Task: estimate the r2SCAN result for HgGeWO6 (P312).
Answer: electron band mass 0.63 m_e

Q: What does r2SCAN give for LiPaVO5 (C2/c)?
A: The energy above the convex hull is 118 meV/atom, the energy of cohesion is 6.39 eV/atom, the theoretical density is 5.07 g/cm^3 and the formation enthalpy with spin-orbit coupling is -3.052 eV/atom.

Task: estimate the r2SCAN result for Y2ZrO5 (C2/c).
Answer: static relative permittivity 43.4

Q: What does r²SCAN+U give for Rh11VO18 (Pc)?
A: The magnetic moment is 0.00 μ_B/atom.